First-principles data

Li2ZnSiS4 (space group I-4), (100) surface, 5.5 Å film | r2SCAN | surface electron affinity (EA) 2.8 eV
platinum copper bismuth antimonide (Pt₇CuBi₂Sb₂) (space group I4/mmm) | r2SCAN | volume 21 A^3/atom
LaSc₅Al₄ intermetallic (space group P4/mmm) | r2SCAN | ⟨V_Bader⟩(La) 34.5 Å^3 | ⟨V_Bader⟩(Sc) 14.3 Å^3 | ⟨V_Bader⟩(Al) 27.2 Å^3
Mn2Fe7 (space group P-3m1), (0001) surface | r2SCAN | E_vac − EF 3.8 eV
Sr₂MnSbO₆ (space group I4/m) | r2SCAN + spin-orbit coupling | manganese orbital moment m_orb for S ∥ c -0.027 μ_B
ordered Co₂Si₀.₅Ge₀.₅ (space group P4/mmm) | r2SCAN (remark: doubtful) | volume 13 A^3/atom
ordered Hf₂Sn₀.₅Si₀.₅C (space group P6̄m2) | r2SCAN | Hf 5d orbital occupancy per atom 3.0 | Sn 5s orbital occupancy per atom 1.4 | mean energy of the filled tin 5s states measured from the Fermi level -7.86 eV | Sn 5p orbital occupancy per atom 2.7 | mean energy of the filled tin 5p states measured from the Fermi level -3.42 eV | Si 3p orbital occupancy per atom 2.8
calcium lead sulfide (Ca₄PbS₅) (space group C2/m) | r2SCAN | EFG Vzz (Pb) -2.07 ×10²¹ V/m² | Pb quadrupolar asymmetry parameter ηQ 0.38
NiRhZn₃ intermetallic (space group Cmcm) | r2SCAN | bare plasma frequency ωpl 4.53 eV | Fermi velocity vF (rms) 5.77 ×10⁵ m/s | figure of merit ρ0λ 16.4 ×10⁻¹⁶ Ω m² | lowest Drude plasma frequency 4.30 eV | largest intraband plasma frequency 4.83 eV | ρ0λ along the best axis 14.0 ×10⁻¹⁶ Ω m²
ScCo2RuC (space group P4/mmm) | r2SCAN | stiffness coefficient c11 346 GPa | stiffness coefficient c12 135 GPa | stiffness coefficient c13 103 GPa | stiffness coefficient c33 468 GPa | stiffness coefficient c44 102 GPa | stiffness coefficient c66 88.2 GPa
ordered TiW₀.₅Mo₀.₅C₂ (space group C2/m) | r2SCAN+D3(BJ) | volume 10 A^3/atom
rubidium thorium oxide (Rb₅ThO₅) (space group C2/m) | r2SCAN | saturation magnetization 0.047 T | degree of spin polarisation at the Fermi energy -100 %
ScInAl2N4 (space group P3m1), -3% uniaxial strain along [0001] | LDA | average electronic part of the relative permittivity 5.883 | long-wavelength refractive index n∞ averaged over polarisation directions 2.426
BiSb₃Te₆ (space group Cm), antisite Bi on the Sb sublattice, site 2a at 0.69 0 0.9, in the growth that favours it most | r2SCAN+rVV10 with HSE06 band edges | formation energy E_f of the defect with charge 0 for a Fermi level at the top of the valence band -0.02 eV
Mg₃Rh₂AuIn₃ intermetallic (space group P6̄2m) | r2SCAN | In 5p orbital occupancy per atom 2.6 | mean energy of the filled indium 5p states measured from the Fermi level -3.21 eV
VNb₄ intermetallic (space group R3̄m) | BLYP | D(E) averaged from about 0.2 eV below to about 0.2 eV above EF 1.709 states/eV per atom
zirconium indium carbide (Zr₃InC₂) (space group P6₃/mmc) | r2SCAN | crystal density 6.86 g/cm^3 | energy relative to the most stable decomposition products -14 meV per atom | cohesive energy Ec 6.70 eV/atom | D(EF) 0.25 per eV per atom
WMoS4 (space group P-6m2), Nb on W's site, in the growth that favours it most | r2SCAN+rVV10 with HSE06 band edges | formation energy with the Fermi level at midgap -0.24 eV
CaYPd₄Al₂ intermetallic (space group P6̄m2), neutral Pd vacancy defect, site 2h at 1/3 2/3 0.19, Pd-rich | r2SCAN | E_f (unrelaxed) 1.84 eV | change in total magnetization 0.0 μ_B
ordered Zr₀.₂Ti₀.₈S₂ (space group P3̄m1) | HISS | theoretical minimum direct energy gap 1.631 eV
glassy Ti₁₄.₈Ge₁₀.₆Ta₆.₈O₆₇.₈ | r2SCAN+rVV10 (remark: a learned potential made the glass) | mass per unit volume 4.688 g/cm^3 | modulus of elasticity in tension 84.202 GPa | mean number of nearest neighbours around a cation 5.041 | mean nearest-neighbour bond distance 1.881 Å | formation energy relative to the pure elements -2.712 eV/atom
ZrMnSi2 (space group Pbam) | r2SCAN | theoretical VBM–CBM gap 0.0 eV
Hg2Zn5S4Se3 (space group R3m) | B3LYP | theoretical VBM–CBM gap 1.0 eV
La₃AgSiSe₇ (space group P6₃) | r2SCAN | bulk/shear modulus ratio 1.95 | longitudinal sound velocity vL 4.03 km s⁻¹ | transverse acoustic velocity 2.22 km s⁻¹ | Debye sound velocity vD 2.48 km s⁻¹ | Debye characteristic temperature 248 K | κL,min 0.53 W m-1 K-1
barium dysprosium iron oxide (BaDyFe₄O₇) (space group P2₁) | r2SCAN+U (remark: 4f levels left out; 4f moments left out) | slope of Eg versus pressure -15.2 meV/GPa | theoretical bandgap volume deformation potential αV 1.76 eV | theoretical hydrostatic deformation potential of the lowest direct gap (dE/d ln V) 1.25 eV | fractional change in magnetic moment per fractional change in volume 0.11 | bulk modulus B 116 GPa
barium copper scandium oxide (Ba₂CuScO₄) (space group P4/mmm), at 300 K | r2SCAN | wavenumber below which vibrational modes carry 50% of the heat current 64 cm-1 | wavenumber below which vibrational modes carry 90% of the heat current 345 cm-1
rubidium triborate (space group P2₁2₁2₁) | r2SCAN | stiffness coefficient c11 21.7 GPa | stiffness coefficient c12 11.7 GPa | stiffness coefficient c13 20.4 GPa | stiffness coefficient c22 64.8 GPa | stiffness coefficient c23 22.2 GPa | stiffness coefficient c33 124 GPa
Ti2Sn3O10 (space group Cmm2) | r2SCAN | highest linear electro-optical (Pockels) coefficient 4.93 pm/V | (n³r)_max 56.2 pm/V | maximum electro-optic figure of merit n³r/ε (ε along the field) 0.60 pm/V
scandium tantalum nitride (ScTaN₂) (space group R3m) | r2SCAN | DOS(EF) (with SOC) 0.002 per eV per atom | cohesive energy with SOC 7.03 eV/atom
zinc silicate-III (space group Pnma), +0.5% biaxial strain in the (010) plane | PBEsol | frequency of the lowest Γ-point optical mode (negative values denote imaginary frequencies) 66.06 cm-1 | average electronic part of the relative permittivity 3.232 | long-wavelength refractive index n∞ averaged over polarisation directions 1.798 [observed: unstrained Zn2SiO4 (willemite, R-3): refractive index 1.691 (at 589 nm)]
Lu3Ga5O12 (space group Ia-3d), neutral O vacancy, O-rich | r2SCAN | E_f (unrelaxed) 5.61 eV | change in total magnetization 0.0 μ_B
hexagonal Ru (0001)/tetragonal W₅Si₃ (101) interface | r2SCAN+rVV10 | work of interfacial separation 5.33 J m-2 | minimum atom–atom distance between film and substrate 2.42 Å | Φ(Ru) − Φ(W₅Si₃) 0.30 eV